First-principles data

Q: What does SevenNet-l3i5 (machine-learned potential) give for rhombohedral Ba₂LaTaO₆ in R3̄?
A: The unit cell volume (hexagonal axes, Z = 3) is 497.9 Å³.

Task: estimate the HSE12s result for cubic Ca₂AgCd in Fm3̄m.
Answer: unit cell volume 446.9 Å³ and number of formula units Z 4